Simulation summary

crystal, symmetry, functional, remark, result
BrGdO3Se, Pnma, r2SCAN meta-GGA, -, avg. spin mag. moment per Gd (own + induced) 7 Bohr magnetons
Ba2CoF6, Cmce, r²SCAN+U, -, avg. spin mag. moment per Co (own + induced) 3 Bohr magnetons
I6MnRbTl2, P1, r2SCAN meta-GGA, -, avg. spin mag. moment per Mn (own + induced) 4.07 Bohr magnetons
CrVO2Br2, Pmm2, r²SCAN+U+rVV10, -, avg. spin mag. moment per Cr (own + induced) 3 Bohr magnetons; avg. spin mag. moment per V (own + induced) 2 Bohr magnetons
CuNi2O8P2, P-1, r²SCAN+U, -, avg. spin mag. moment per Cu (own + induced) 1 Bohr magnetons; avg. spin mag. moment per Ni (own + induced) 2 Bohr magnetons
RbMnScTe3, Cmcm, r2SCAN meta-GGA, -, avg. spin mag. moment per Mn (own + induced) 4.86 Bohr magnetons
HfO6Sr2Tc, Fm-3m, r2SCAN meta-GGA, -, avg. spin mag. moment per Tc (own + induced) 2.89 Bohr magnetons
SrCrF5, P21/c, r²SCAN+U, -, avg. spin mag. moment per Cr (own + induced) 3 Bohr magnetons
Cl5InMnSr, C2/c, r²SCAN+U+rVV10, -, avg. spin mag. moment per Mn (own + induced) 5 Bohr magnetons
CrMoO6Sr2, C2/m, r²SCAN+U, -, avg. spin mag. moment per Cr (own + induced) 3 Bohr magnetons; avg. spin mag. moment per Mo (own + induced) 1 Bohr magnetons
Cl6KPbTi, Cc, r²SCAN+U+rVV10, -, avg. spin mag. moment per Ti (own + induced) 1 Bohr magnetons
BaF7Mo, P21/m, r²SCAN+U, -, avg. spin mag. moment per Mo (own + induced) 1 Bohr magnetons
Ag2AlBa8, Cm, r2SCAN meta-GGA, -, avg. spin mag. moment per Al (own + induced) 0.08 Bohr magnetons
PdSnV6, Pm-3, r2SCAN meta-GGA, "The state that began with all its spins parallel has moments of quite other sizes, and lies 22 meV per spin above this order in r2SCAN, which is far less than in the model. So its spins don't follow the model, and none of these values can be relied on", avg. spin mag. moment per V (own + induced) 1.47 Bohr magnetons
CrF8In2Ti, P-1, r²SCAN+U+rVV10, -, avg. spin mag. moment per Cr (own + induced) 3 Bohr magnetons; avg. spin mag. moment per Ti (own + induced) 1 Bohr magnetons
In2Ti2Zn, Cmmm, r2SCAN meta-GGA, "With all its spins parallel, the crystal lies 7.0 meV per spin above this order in r2SCAN, which is far more than in the model. So its spins don't follow the model, and none of these values can be relied on", avg. spin mag. moment per Ti (own + induced) 0.99 Bohr magnetons